Calculated properties

| Formula | Space group | System | Functional | Result | measured |
|---|---|---|---|---|---|
| YSc3Mg2 | P4/mmm | - | DFT (r2SCAN) | energy above hull 56 meV/atom; cohesive energy 3.27 eV/atom; states at Fermi level 1.04 per eV per atom; unenhanced Sommerfeld coefficient 14.76 mJ/(mol K²); density 2.98 g/cm³ | - |
| orthorhombic Ti3SiC | Pnma, No. 62 | - | DFT (r2SCAN) | energy above hull 0.0 meV/atom; cohesive energy 6.14 eV/atom; states at Fermi level 0.54 per eV per atom; unenhanced Sommerfeld coefficient 6.35 mJ/(mol K²); density 4.54 g/cm³ | - |
| perovskite VDyO3 | - | - | r2SCAN+U | isochoric heat capacity (50 K) 13.5 J/(mol K); isochoric heat capacity (100 K) 36.0 J/(mol K); isochoric heat capacity (200 K) 75.0 J/(mol K); isochoric heat capacity (298 K) 96.0 J/(mol K); isochoric heat capacity (600 K) 116.0 J/(mol K); isochoric heat capacity (1000 K) 121.5 J/(mol K) | - |
| epsilon carbide (Fe3C) | - | -2.25% biaxial strain in the (0001) plane, other dimensions held | PBEsol+DMFT | electronic heat capacity coefficient γ 36.184 mJ/(mol K²) | unstrained Fe3C (Pnma): Sommerfeld coefficient = 6.24 mJ/(mol K²) |
| monoclinic ordered Ba0.5Ca0.5Sb2 | Pm, No. 6 | - | r2SCAN+rVV10 | energy above hull 20 meV/atom; cohesive energy 3.41 eV/atom; states at Fermi level 0.05 per eV per atom; unenhanced Sommerfeld coefficient 0.39 mJ/(mol K²); density 5.72 g/cm³; formation energy with spin-orbit coupling -0.808 eV/atom | - |
| tetragonal AuPt9Mg2 | P4/mmm, No. 123 | - | DFT (r2SCAN) | energy above hull 25 meV/atom; cohesive energy 5.24 eV/atom; states at Fermi level 0.86 per eV per atom; unenhanced Sommerfeld coefficient 24.2 mJ/(mol K²); density 18.02 g/cm³; formation energy with spin-orbit coupling -0.388 eV/atom | - |
| alpha-europium(II) metaborate (EuB2O4) | - | - | DFT (r2SCAN) | isochoric heat capacity (50 K) 25.9 J/(mol K); isochoric heat capacity (100 K) 53.2 J/(mol K); isochoric heat capacity (200 K) 84.7 J/(mol K); isochoric heat capacity (298 K) 106.4 J/(mol K); isochoric heat capacity (600 K) 143.5 J/(mol K); isochoric heat capacity (1000 K) 161.0 J/(mol K) | - |
| Sc2MgZr4 | Cmmm | - | DFT (r2SCAN) | energy above hull 117 meV/atom; cohesive energy 4.56 eV/atom; states at Fermi level 1.19 per eV per atom; unenhanced Sommerfeld coefficient 19.60 mJ/(mol K²); density 4.76 g/cm³ | - |
| VCoB2 | Pnma | - | DFT (r2SCAN) | energy above hull 111 meV/atom; cohesive energy 5.94 eV/atom; states at Fermi level 0.59 per eV per atom; unenhanced Sommerfeld coefficient 5.52 mJ/(mol K²); density 6.43 g/cm³ | - |
| monoclinic LaBa5 | P2/m, No. 10 | - | DFT (r2SCAN) | energy above hull 89 meV/atom; cohesive energy 2.26 eV/atom; states at Fermi level 1.02 per eV per atom; unenhanced Sommerfeld coefficient 14.40 mJ/(mol K²); density 3.81 g/cm³ | - |
| tetragonal PdNb2 | I4/mcm, No. 140 | - | PBEsol+DMFT | electronic heat capacity coefficient γ 10.386 mJ/(mol K²) | - |
| Sr2Pd3Zn4Ga | P-4m2 | - | DFT (r2SCAN) | energy above hull 60 meV/atom; cohesive energy 2.98 eV/atom; states at Fermi level 0.44 per eV per atom; unenhanced Sommerfeld coefficient 10.3 mJ/(mol K²); density 6.90 g/cm³ | - |
| hexagonal AlGaMo4C2 | P-6m2, No. 187 | - | DFT (r2SCAN) | energy above hull 58 meV/atom; cohesive energy 5.67 eV/atom; states at Fermi level 0.54 per eV per atom; unenhanced Sommerfeld coefficient 10.16 mJ/(mol K²); density 7.92 g/cm³ | - |
| Ag3F4 | P63/m | - | DFT (r2SCAN) | vibrational entropy (50 K) 49.7 J/(mol K); vibrational entropy (100 K) 114.8 J/(mol K); vibrational entropy (200 K) 211.4 J/(mol K); vibrational entropy (298 K) 275.1 J/(mol K); vibrational entropy (600 K) 393.4 J/(mol K); vibrational entropy (1000 K) 481.6 J/(mol K) | - |
| rhombohedral Zn3Ni2Pd2 | R-3m, No. 166 | (100) surface plane, 10.0 Å film | PBEsol+DMFT | electronic heat capacity coefficient γ 13.720 mJ/(mol K²) | - |
| orthorhombic Ni2RuCo | Pmm2, No. 25 | P4mm order | PBEsol+DMFT | electronic heat capacity coefficient γ 25.632 mJ/(mol K²) | - |